Simulation summary

r2SCAN gives Sr3MgNb2O9 (P-3m1) an avg. Bader charge (Sr) of 1.65 e, an avg. Bader charge (Mg) of 1.76 e, an avg. Bader charge (Nb) of 2.84 e and an avg. Bader charge (O) of -1.37 e. r2SCAN predicts that monoclinic O8 Sn3 Zr1 (No. 13) has a maximum directional lattice thermal conductivity at 300 K from the Boltzmann transport equation with r2SCAN of 17.06 W m⁻¹ K⁻¹ and a r2SCAN-calculated κ$_{ph}$/CLTE at T = 300 K of 4.35 MW/m. r2SCAN+rVV10 gives Ba2SnAs2 (P4/mbm) an ε″ (interband, 0.5 eV) of 24, an ε″ (interband, 0.75 eV) of 17, an ε″ (interband, 1 eV) of 14, an ε″ (interband, 1.25 eV) of 13, an ε″ (interband, 1.5 eV) of 9.0 and an ε″ (interband, 2 eV) of 14. r2SCAN+SOC gives holes in Cd2P2O7 (P-1) an absolute Seebeck coefficient S(T = 300 K) at doping level N = 1e+18 cm⁻³ of 664 μV K⁻¹, an absolute Seebeck coefficient S(T = 300 K) at doping level N = 1e+19 cm⁻³ of 466 μV K⁻¹, an absolute Seebeck coefficient S(T = 300 K) at doping level N = 1e+20 cm⁻³ of 271 μV K⁻¹ and an absolute Seebeck coefficient S(T = 300 K) at doping level N = 1e+21 cm⁻³ of 107 μV K⁻¹. r2SCAN with HSE06 band edges predicts that Mg replacing Cu in tetragonal Cu2 La2 O2 S1 Te1 (No. 99) (remark: further charges may be stable) has an E$_{ZPL}$ (hole capture, initial charge -1) of 1.86 eV, a structural relaxation energy after a defect of charge -1 captures a hole of 0.72 eV, an average phonon energy ⟨ħω⟩ for hole trapping at a defect of charge -1 of 22 meV, a S (Huang–Rhys, lower bound) for h⁺ capture at q = -1 of 32.4, a crossing-point barrier for nonradiative multiphonon hole capture by the center in charge state -1 of 0.45 eV and a free-to-bound emission peak (radiative hole capture, initial q = -1) of 1.14 eV. r2SCAN gives orthorhombic La2 N3 Ni1 (No. 71) an average imaginary part of the interband relative permittivity (800–2500 nm) of 7.2. r2SCAN predicts that trigonal C2 Pd1 Rb2(11-20) surface (No. 164) (C2 Pd1 Rb2 termination above C2 Pd1 Rb2) has a filled surface-state level above E$_{v}$ of 0.46 eV and an isotropic surface stress f (tensile positive) of 0.0 N/m. LDA gives monoclinic Cu1 Sn2 (No. 12) a calculated band gap E$_{g}$ of 0.00 eV. HSEsol gives monoclinic Hf3 O12 Pb4 Ti1 (No. 6) a calculated band gap E$_{g}$ of 3.82 eV. r2SCAN-L predicts that cubic Co1 In1 Zn1 Zr1 (No. 216) has a volume per atom of 16.3 Å^3/atom. r2SCAN+rVV10 predicts that orthorhombic Ba2 Cr1 Te3 (No. 62) has a chromium electric field gradient (V$_{zz}$) of 2.28 ×10²¹ V/m², a Cr quadrupolar asymmetry parameter η$_{Q}$ of 0.24, an absolute value of the nuclear quadrupole coupling constant of chromium of 8.28 MHz and a position of the highest-frequency peak in the chromium NQR spectrum of 4.18 MHz. r2SCAN predicts that orthorhombic Hf5 Sc3 (No. 25) has a theoretical density of 9.25 g cm⁻³.